Simulation summary

At the MACE-MPA-0 (machine-learned potential) level, In2AlP3 in #156 shows a unit cell volume (6 atoms) of 147.2 Å³ and a volume per atom of 24.53 Å³. At the PBE0 level, Ba2La2NaAgS6 in Amm2 shows a unit cell volume of 645.0 Å³ and a number of atoms in the cell of 24.